Si in an interstitial position in rhombohedral germanium telluride (in the growth that favours it most) was studied in r2SCAN+rVV10 with HSE06 band edges (remark: further charges may be stable), where its formation energy with Fermi level in mid gap equals 2.78 eV.